cadmium lead oxide (CdPbO₃) [R-3, rhombohedral] (in the CdSnO₃ lattice) was studied in SevenNet-0 (machine-learned potential), where its lowest q = 0 optical phonon frequency ν_opt (minus sign if imaginary) equals 83.67 cm⁻¹.